Calculated properties

Task: estimate the PW91 result for TiMoC (space group I-4m2).
Answer: conventional cell volume 156.6 Å³ and number of formula units Z 4

Q: What does rVV10 give for TiWMoSe6 (space group P3m1)?
A: The conventional cell volume (9 atoms) is 195.2 Å³.

Task: estimate the HISS result for CaZn2La (space group Fm-3m).
Answer: conventional cell volume (Z = 4) 421.1 Å³

Q: What does DFT (r2SCAN) give for AgSbO3 (space group No. 12)?
A: The conventional cell volume (Z = 4) is 282.8 Å³ and the volume per atom is 14.14 Å³.

Q: What does DFT (PBE) give for NaBF4 (space group No. 63)?
A: The conventional cell volume (24 atoms) is 332.9 Å³.

Task: estimate the SevenNet-l3i5 (machine-learned potential) result for GaAl7Sr2S14 (space group No. 1).
Answer: conventional cell volume 595.8 Å³ and number of atoms in the cell 24

Q: What does SevenNet-l3i5 (machine-learned potential) give for Hf2Ni2GaSb (space group I-42d)?
A: The conventional cell volume (24 atoms) is 439.4 Å³.

Q: What does DFT (r2SCAN) give for Fe4C2AsCl (space group No. 187)?
A: The conventional cell volume is 92.11 Å³ and the number of atoms in the cell is 8.

Q: What does CHGNet 0.3.0 (machine-learned potential) give for NbBiLi2O6 (space group No. 146)?
A: The conventional cell volume (hexagonal axes) is 349.7 Å³ and the number of formula units Z is 3.

Task: estimate the DFT (r2SCAN) result for MnMoSrP2 (space group No. 119).
Answer: conventional cell volume 192.7 Å³ and number of atoms in the cell 10

Q: What does MACE-MPA-0 (machine-learned potential) give for VSrS3 (space group No. 194)?
A: The conventional cell volume (10 atoms) is 209.6 Å³.

Q: What does r2SCAN+rVV10 give for MoSbS4 (space group P3)?
A: The conventional cell volume is 1561 Å³ and the number of formula units Z is 12.

Task: estimate the PET-OMAD-S (machine-learned potential) result for TiZrN (space group No. 65).
Answer: conventional cell volume (Z = 4) 165.8 Å³

Task: estimate the PET-OMAD-S (machine-learned potential) result for AlTa2HfC4 (space group No. 47).
Answer: conventional cell volume 87.48 Å³ and number of atoms in the cell 8

Task: estimate the r2SCAN+rVV10 result for UInS4 (space group No. 10).
Answer: conventional cell volume (6 atoms) 148.9 Å³

Task: estimate the DFT (r2SCAN) result for InB4P2As3 (space group No. 44).
Answer: conventional cell volume (20 atoms) 299.1 Å³

Q: What does DFT-LDA give for ZnSe (space group P63/mmc)?
A: The conventional cell volume is 71.26 Å³, the number of formula units Z is 2 and the volume per atom is 17.82 Å³.

Task: estimate the DFT (r2SCAN) result for LuCu6In4GaO12 (space group P-31m).
Answer: conventional cell volume 319.7 Å³ and number of formula units Z 1

Task: estimate the SevenNet-l3i5 (machine-learned potential) result for VTiO4 (space group No. 113).
Answer: conventional cell volume 126.0 Å³ and number of formula units Z 2

Q: What does hybrid DFT (HSE06) give for ScYRb2S4 (space group No. 164)?
A: The conventional cell volume is 206.4 Å³, the number of formula units Z is 1 and the volume per atom is 25.81 Å³.

Q: What does r2SCAN+rVV10 give for Sn2Ga2O5 (space group No. 4)?
A: The conventional cell volume is 500.8 Å³ and the number of formula units Z is 4.

Q: What does MACE-MPA-0 (machine-learned potential) give for Z-phase TaCrN (space group P4/nmm)?
A: The conventional cell volume is 66.94 Å³, the number of atoms in the cell is 6 and the volume per atom is 11.16 Å³.

Task: estimate the DFT (r2SCAN) result for CoSr2O3Cl (space group No. 129).
Answer: conventional cell volume (14 atoms) 219.1 Å³

Q: What does GFN1-xTB (tight binding) give for V3HfN4 (space group No. 139)?
A: The conventional cell volume is 136.5 Å³, the number of atoms in the cell is 16 and the volume per atom is 8.531 Å³.

Task: estimate the DFT (PBEsol) result for Ti2PbSrO6 (space group No. 25).
Answer: conventional cell volume (Z = 1) 121.2 Å³

Q: What does DFT (PBEsol) give for NbNiAl2 (space group I-4m2)?
A: The conventional cell volume (8 atoms) is 115.3 Å³.

Q: What does BEEF-vdW give for ZnNiAuSr (space group No. 160)?
A: The conventional cell volume (hexagonal axes, 12 atoms) is 273.7 Å³.

Task: estimate the DFT (r2SCAN) result for Ga2La5 (space group No. 72).
Answer: conventional cell volume 850.7 Å³ and number of formula units Z 4

Task: estimate the optB88-vdW result for Mn2STe (space group No. 156).
Answer: conventional cell volume 79.03 Å³ and number of atoms in the cell 4

Q: What does OFR2 give for In5LiS4Se4 (space group No. 111)?
A: The conventional cell volume is 364.7 Å³ and the number of atoms in the cell is 14.

Q: What does r2SCAN+rVV10 give for CuBi2O2I3 (space group No. 129)?
A: The conventional cell volume (Z = 2) is 398.1 Å³.

Q: What does rVV10 give for Mo2ZrHf3N6 (space group No. 187)?
A: The conventional cell volume is 138.2 Å³, the number of formula units Z is 1 and the volume per atom is 11.52 Å³.